Formula	Space group	Theory	Remark	Total magnetic moment [μB per formula unit]
hexagonal FeCo5	#189	DFT-HSE06	doubtful: the cells may be in different spin or electronic states, so their differences needn't come from the stated change	12.29
rhombohedral CoAl4	#166	WC	another spin order may be lower	0.57
monoclinic Li2NbH7	#11	DFT-r2SCAN	-	0.00
FeNi3Si2	P-6m2	DFT-PBEsol	another spin order may be lower	1.05
tetragonal FeCoZn2	#99	DFT-r2SCAN	-	0.00
monoclinic Al4CO4	#9	DFT-r2SCAN	-	0.00
orthorhombic Li2SnTeO6	#34	DFT-r2SCAN	-	0.00
tetragonal K3N	#123	r²SCAN+rVV10	-	0.00